Calculations on Na₄CuPu₃S₈ (R3̄m) with r2SCAN meta-GGA yield an energy above hull (E_hull) of 72 meV/atom, a cohesive energy per atom of 4.18 eV atom⁻¹, a density of states at the Fermi level of 0.71 per eV per atom, a bare linear specific-heat coefficient γb of 26.9 mJ/(mol K²), a mass per unit volume of 5.34 g/cm^3 and a heat of formation with spin-orbit effects included of -1.580 eV atom⁻¹.
Calculations on V₂Ni₅Rh₂ (P1̄) with r2SCAN meta-GGA yield an energy above hull (E_hull) of 103 meV/atom, a cohesive energy per atom of 4.99 eV atom⁻¹, a density of states at the Fermi level of 0.92 per eV per atom, a bare linear specific-heat coefficient γb of 19.62 mJ/(mol K²) and a mass per unit volume of 9.45 g/cm^3.
With r2SCAN meta-GGA, we obtain for Fe₂Ga (P6₃/mmc) an energy above hull (E_hull) of 92 meV/atom, a cohesive energy per atom of 4.09 eV atom⁻¹, a density of states at the Fermi level of 0.63 per eV per atom, a bare linear specific-heat coefficient γb of 4.47 mJ/(mol K²) and a mass per unit volume of 7.97 g/cm^3.
Calculations on ordered FeRh₂Ga₀.₅Al₀.₅ (P4/mmm) with r2SCAN meta-GGA yield an energy above hull (E_hull) of 0.0 meV/atom, a cohesive energy per atom of 5.33 eV atom⁻¹, a density of states at the Fermi level of 0.91 per eV per atom, a bare linear specific-heat coefficient γb of 8.64 mJ/(mol K²) and a mass per unit volume of 9.62 g/cm^3.